{"formula": "ZrGeO4", "sg": "I41/a", "xc": "MACE-MPA-0 (machine-learned potential)", "volume of the unit cell [Å³]": 260.9, "number of formula units Z": 4}
{"formula": "Ba2 Cu1 O7 Si2", "sg": "P-421m, no. 113", "xc": "r2SCAN+U", "volume of the unit cell (24 atoms) [Å³]": 366.5}
{"formula": "NbAs2 (niobium diarsenide)", "sg": "C2/m, no. 12", "xc": "PBE", "cell volume (Z = 4) [Å³]": 220.1}
{"formula": "Al1 Ga2 Hf1", "sg": "I4/mmm, no. 139", "xc": "HSE06", "unit cell volume (Z = 2) [Å³]": 135.4}
{"formula": "Ca1 Se2 Y1", "sg": "P4/mmm, no. 123", "xc": "optB88-vdW", "cell volume V (Z = 1) [Å³]": 99.25}
{"formula": "IrFe2Ni", "sg": "P3m1", "xc": "MACE-MPA-0 (machine-learned potential)", "unit cell volume (8 atoms) [Å³]": 102.1}
{"formula": "Al1 Lu4 Nb1 O10", "sg": "Cc, no. 9", "xc": "SevenNet-l3i5 (machine-learned potential)", "volume of the conventional unit cell (64 atoms) [Å³]": 907.4, "volume per atom [Å³]": 14.18}
{"formula": "Ca3 Nb1 O4", "sg": "Pm-3m, no. 221", "xc": "SevenNet-l3i5 (machine-learned potential)", "volume of the conventional unit cell [Å³]": 105.9, "number of atoms in the cell": 8}
{"formula": "ZrSi2", "sg": "Cmcm", "xc": "PBE+D3", "cell volume (Z = 4) [Å³]": 194.0, "volume per atom [Å³]": 16.17}
{"formula": "bcc wolfram", "xc": "vdW-DF3-opt2", "unit cell volume [Å³]": 31.72, "number of atoms in the cell": 2}
{"formula": "rock-salt ScS", "sg": "Fm-3m", "xc": "LDA", "cell volume (8 atoms) [Å³]": 133.2, "volume per atom [Å³]": 16.65}
{"formula": "VRh2Pt", "sg": "P4/mmm", "xc": "LAK", "volume of the unit cell [Å³]": 57.46, "number of formula units Z": 1}
{"formula": "C2 Hf1 N2 Ta1 Zr2", "sg": "C2/m, no. 12", "xc": "PBEsol", "volume of the conventional unit cell (Z = 4) [Å³]": 375.3}
{"formula": "HfSiO4 (hafnium orthosilicate)", "sg": "I41md, no. 109", "xc": "SevenNet-l3i5 (machine-learned potential)", "unit cell volume (Z = 4) [Å³]": 249.4, "volume per atom [Å³]": 10.39}
{"formula": "Cd1 Mg3 S4", "sg": "P3m1, no. 156", "xc": "PET-MAD-S 1.6 (machine-learned potential)", "unit cell volume (8 atoms) [Å³]": 186.9}
{"formula": "Rh4 Sn4 Ti3", "sg": "R-3m, no. 166", "xc": "r2SCAN", "unit cell volume (hexagonal axes) [Å³]": 620.1, "number of formula units Z": 3, "volume per atom [Å³]": 18.79}
{"formula": "Eu1 Os3 Si3", "sg": "I4/mmm, no. 139", "xc": "r2SCAN", "unit-cell volume (Z = 4) [Å³]": 444.4}
{"formula": "Pa1 S12 Tl4 U3", "sg": "Im-3m, no. 229", "xc": "r2SCAN+rVV10", "cell volume V [Å³]": 1110, "number of atoms in the cell": 40}
{"formula": "Pb1 Pt7", "sg": "Fm-3m, no. 225", "xc": "GFN1-xTB (tight binding)", "conventional cell volume [Å³]": 567.2, "number of formula units Z": 4}
{"formula": "H6 K1 Na4 Rb1", "sg": "C2/m, no. 12", "xc": "r2SCAN+D4", "unit cell volume [Å³]": 422.4, "number of formula units Z": 2}
{"formula": "Ag1 Ga1 O5 Si1", "sg": "P1, no. 1", "xc": "r2SCAN", "unit-cell volume (Z = 10) [Å³]": 1105}
{"formula": "S2 Se1 Te1 Zn4", "sg": "Pm, no. 6", "xc": "PET-OMAD-S (machine-learned potential)", "cell volume [Å³]": 176.8, "number of atoms in the cell": 8}
{"formula": "Br1 Cl1 Hg2", "sg": "I4mm, no. 107", "xc": "r2SCAN+rVV10", "unit cell volume [Å³]": 227.2, "number of formula units Z": 2}
{"formula": "Ge2 S10 Sn3", "sg": "P-3m1, no. 164", "xc": "rVV10", "volume of the unit cell (15 atoms) [Å³]": 334.4}